DFT results

formula; space group; system; method; result; lab value
monoclinic Cs2H2SSe; #6; -; DFT (PBEsol); volume per atom 31 Å^3/atom; -
monoclinic K2YSbSe4; #10; -; r2SCAN+rVV10 shifted to the HSE06 gap; "calculated onset–gap separation (E_onset − E_gap) 0.19 eV; E_onset (direct absorption, α = 10/μm) 2.77 eV; direct-transition absorption coefficient α(589 nm) 0.72 per μm; ideal PCE at 0.5 μm absorber thickness (direct transitions only) 17.3 %"; -
ScIn2GaN4; C2/m; +3% biaxial strain in the (010) plane, other dimensions held; DFT (PBEsol); minimum optical phonon frequency ω_min at the Γ point (imaginary modes negative) -95.04 cm-1; -
Ba3ErRu2O9; P63/mmc; -; DFT (r2SCAN); "NN Ru–O separation 1.93 Å; NN Er–O separation 2.19 Å; NN Ba–O separation 2.86 Å"; -
tetragonal Ta3Mo2Au; #123; -; DFT (r2SCAN); "imaginary part of the interband dielectric function at 0.5 eV 51; imaginary part of the interband dielectric function at 0.75 eV 36; imaginary part of the interband dielectric function at 1 eV 32; imaginary part of the interband dielectric function at 1.25 eV 31; imaginary part of the interband dielectric function at 1.5 eV 29; imaginary part of the interband dielectric function at 2 eV 32"; -
γ-In2Se3; -; -; Boltzmann equation in r2SCAN+rVV10; "off-diagonal share of the lattice thermal conductivity at room temperature from r2SCAN Boltzmann transport 12.08 %; max/min LTC anisotropy at room temperature (DFT-r2SCAN + BTE) 1.02; κ_lat along the lowest-conductivity axis (T = 300 K, BTE, r²SCAN) 1.26 W m⁻¹ K⁻¹; average relative linewidth ⟨Γ/ω⟩ at room temperature from the r2SCAN phonon Boltzmann equation 3.01 %; direction-averaged lattice contribution to the thermal conductivity at room temperature from Boltzmann transport theory at the r2SCAN level 1.27 W m⁻¹ K⁻¹"; In2Se3 (α1, hexagonal): thermal conductivity 1.05 W/(m K) (300 K, lattice part)
orthorhombic SrAgZn2Ge; #44; -; DFT (r2SCAN); "V_zz at the Ge nucleus 6.34 ×10²¹ V/m²; η_Q(Ge) 0.15; unsigned quadrupole coupling constant (QCC) of Ge 30.0 MHz; highest-frequency Ge NQR line 5.00 MHz"; -
chalcopyrite CuGaSe2; -; free carriers (electrons); HSE06 with spin–orbit coupling; "thermopower at room temperature for a doping level of 1e+18 cm⁻³ -222 μV/K; thermopower at room temperature for a doping level of 1e+19 cm⁻³ -76 μV/K; thermopower at room temperature for a doping level of 1e+20 cm⁻³ -22 μV/K"; -
monoclinic KCu4F8; #12; -; r2SCAN+U; "V_zz at the K nucleus -2.11 ×10²¹ V/m²; η_Q(K) 0.31; unsigned quadrupole coupling constant (QCC) of K 3.08 MHz; highest-frequency K NQR line 1.56 MHz"; -
Rh4CuZn5; P4/mmm; -; DFT (r2SCAN); "width of the hyperbolic frequency range 0.00 eV; average imaginary part of the interband relative permittivity (800–2500 nm) 23"; -
(001)-oriented monoclinic Nd3Pt7Sb4 surface; #12; outermost layer Pt, subsurface NdPt and, on the other side, outermost layer Pt, subsurface Sb; DFT (r2SCAN); "surface energy averaged over both terminations 1.08 J/m²; mean surface stress (f_xx + f_yy)/2 (tension positive) 0.7 N/m"; -
(100)-oriented tetragonal Sc4Ru3Co surface; #139; film thickness 8.9 Å; HSE03; calculated E_g 0.0 eV; -